Task: estimate the r²SCAN result for Ga6Zr10C (P-31m, #162).
Answer: E above hull 2 meV per atom, E_coh 5.47 eV atom⁻¹, density of states at the Fermi energy 0.75 per eV per atom, Sommerfeld constant without mass enhancement 29.9 mJ/(mol K²) and density ρ 6.82 g/cm3

Q: What does r²SCAN give for SnRh2Y (Fm-3m, #225)?
A: The E above hull is 4 meV per atom, the E_coh is 5.38 eV atom⁻¹, the density of states at the Fermi energy is 0.49 per eV per atom, the Sommerfeld constant without mass enhancement is 4.68 mJ/(mol K²), the density ρ is 9.50 g/cm3 and the SOC-corrected formation energy is -0.806 eV atom⁻¹.

Q: What does r²SCAN give for LiNd2RhO6 (P21/c)?
A: The E above hull is 0.0 meV per atom, the density of states at the Fermi energy is 0.13 per eV per atom, the Sommerfeld constant without mass enhancement is 3.0 mJ/(mol K²), the density ρ is 6.91 g/cm3 and the net magnetic moment excluding 4f moments is 2 μB per formula unit.

Q: What does r²SCAN give for PbPdEr (P-62m, #189) (remark: 4f levels left out)?
A: The E above hull is 0.0 meV per atom, the density of states at the Fermi energy is 0.29 per eV per atom, the Sommerfeld constant without mass enhancement is 2.04 mJ/(mol K²), the density ρ is 12.06 g/cm3 and the SOC-corrected formation energy is -0.806 eV atom⁻¹.

Task: estimate the r2SCAN+rVV10 result for Ag5BiTe6 (C2/m).
Answer: E above hull 47 meV per atom, E_coh 2.84 eV atom⁻¹, density of states at the Fermi energy 0.53 per eV per atom, Sommerfeld constant without mass enhancement 15.1 mJ/(mol K²), density ρ 8.15 g/cm3 and SOC-corrected formation energy -0.047 eV atom⁻¹

Task: estimate the r²SCAN result for IrNb3 (Pm-3n, #223).
Answer: E above hull 0.0 meV per atom, E_coh 7.09 eV atom⁻¹, density of states at the Fermi energy 0.54 per eV per atom, Sommerfeld constant without mass enhancement 5.04 mJ/(mol K²), density ρ 11.46 g/cm3 and SOC-corrected formation energy -0.499 eV atom⁻¹
As measured, IrNb3 (Pm-3n) has a density of 11.52 g/cm³.

Q: What does r²SCAN give for Y3CoB7 (Cmcm)?
A: The E above hull is 44 meV per atom, the E_coh is 6.08 eV atom⁻¹, the density of states at the Fermi energy is 0.22 per eV per atom, the Sommerfeld constant without mass enhancement is 5.7 mJ/(mol K²) and the density ρ is 5.32 g/cm3.

Task: estimate the r²SCAN result for Pd3MgCa2As4 (P-4m2, #115).
Answer: E above hull 75 meV per atom, E_coh 3.79 eV atom⁻¹, density of states at the Fermi energy 0.41 per eV per atom, Sommerfeld constant without mass enhancement 9.7 mJ/(mol K²) and density ρ 6.13 g/cm3